{"formula": "Ta4GeP3", "sg": "C2, monoclinic", "xc": "OFR2", "remark": "doubtful: the cell and its end members may not have kept one structure", "mixing enthalpy with respect to I41md TaGe and I41md TaP [meV per atom]": 11.77}